Simulation summary

Gd3RuO7 (Cmc21, no. 36) / r²SCAN / % change in a per 1% change in cell volume 0.13 / per cent change in b-axis length for a unit-cell volume change of 1 per cent 0.67 / percentage change in lattice constant c for a volume change of 1% 0.20
Sr2Ru3O10 (P-1, no. 2) / r²SCAN / % change in a per 1% change in cell volume 0.08 / per cent change in b-axis length for a unit-cell volume change of 1 per cent 1.23 / percentage change in lattice constant c for a volume change of 1% 0.16
MgCd2Se2S (Cmc21, no. 36) / r2SCAN+rVV10 / % change in a per 1% change in cell volume 0.33 / per cent change in b-axis length for a unit-cell volume change of 1 per cent 0.34 / percentage change in lattice constant c for a volume change of 1% 0.32
Bi2GeS4 (R-3m, no. 166) / r2SCAN+rVV10 / % change in a per 1% change in cell volume 0.17 / percentage change in lattice constant c for a volume change of 1% 0.67
FeCoAl12 (Amm2) / r²SCAN / % change in a per 1% change in cell volume 0.39 / per cent change in b-axis length for a unit-cell volume change of 1 per cent 0.29 / percentage change in lattice constant c for a volume change of 1% 0.32
verbeekite (palladium diselenide) / r²SCAN / % change in a per 1% change in cell volume 0.08 / per cent change in b-axis length for a unit-cell volume change of 1 per cent 0.75 / percentage change in lattice constant c for a volume change of 1% 0.21
La4Ti3O12 (R-3) / r²SCAN / % change in a per 1% change in cell volume 0.28 / percentage change in lattice constant c for a volume change of 1% 0.44
Zn2VO(PO4)2 (I4cm, no. 108) / r2SCAN+U / % change in a per 1% change in cell volume 0.26 / percentage change in lattice constant c for a volume change of 1% 0.48
CaSnSiO5 (C2/c, no. 15) / r²SCAN / % change in a per 1% change in cell volume 0.51 / per cent change in b-axis length for a unit-cell volume change of 1 per cent 0.16 / percentage change in lattice constant c for a volume change of 1% 0.43
AgCd2GaS4 (I-42m, no. 121) / r²SCAN / % change in a per 1% change in cell volume 0.30 / percentage change in lattice constant c for a volume change of 1% 0.40
Ta2N (P-31m) / r²SCAN / % change in a per 1% change in cell volume 0.34 / percentage change in lattice constant c for a volume change of 1% 0.31
YScO3 (Ibca) / r²SCAN / % change in a per 1% change in cell volume 0.36 / per cent change in b-axis length for a unit-cell volume change of 1 per cent 0.32 / percentage change in lattice constant c for a volume change of 1% 0.32
lautite (CuAsS) (Pnma, no. 62) / r²SCAN / % change in a per 1% change in cell volume 0.28 / per cent change in b-axis length for a unit-cell volume change of 1 per cent 0.39 / percentage change in lattice constant c for a volume change of 1% 0.33
CaAu2O4 (I41/a) / r²SCAN / % change in a per 1% change in cell volume 0.39 / percentage change in lattice constant c for a volume change of 1% 0.21
ZnAl10O16 (R3m) / r²SCAN / % change in a per 1% change in cell volume 0.31 / percentage change in lattice constant c for a volume change of 1% 0.37
Be2SnSiP4 (I-4) / r²SCAN / % change in a per 1% change in cell volume 0.34 / percentage change in lattice constant c for a volume change of 1% 0.33
La(CO3)F (lanthanum carbonate fluoride) (P-62m, no. 189) / r²SCAN / % change in a per 1% change in cell volume 0.38 / percentage change in lattice constant c for a volume change of 1% 0.25
Gd3BiO3 (C2/m) / r²SCAN / % change in a per 1% change in cell volume 0.39 / per cent change in b-axis length for a unit-cell volume change of 1 per cent 0.19 / percentage change in lattice constant c for a volume change of 1% 0.41
V2O3 (vanadium trioxide) (Iba2, no. 45) / r2SCAN+U / % change in a per 1% change in cell volume 0.33 / per cent change in b-axis length for a unit-cell volume change of 1 per cent 0.32 / percentage change in lattice constant c for a volume change of 1% 0.35
CuC2N3 (copper(I) dicyanamide) (Cmcm, no. 63) / r2SCAN+rVV10 / % change in a per 1% change in cell volume 0.52 / per cent change in b-axis length for a unit-cell volume change of 1 per cent 0.38 / percentage change in lattice constant c for a volume change of 1% 0.10
Ca2Sb (I4/mmm, no. 139) / r2SCAN+rVV10 / % change in a per 1% change in cell volume 0.38 / percentage change in lattice constant c for a volume change of 1% 0.24
Pd5Se (C2/m) / r²SCAN / % change in a per 1% change in cell volume 0.30 / per cent change in b-axis length for a unit-cell volume change of 1 per cent 0.31 / percentage change in lattice constant c for a volume change of 1% 0.32